First-principles data

* BaSrAuSb in F-43m: r2SCAN+rVV10 unit cell volume (Z = 4) 519.1 Å³, volume per atom 32.44 Å³
* tetragonal BePt2Fe in P4/mmm: r2SCAN volume of the unit cell 50.52 Å³, number of atoms in the cell 4